DFT results

orthorhombic LaGaOTe$_{2}$ (space group Pca2$_{1}$, #29) by hybrid DFT (HSE06) => cell volume (20 atoms) 507.3 Å³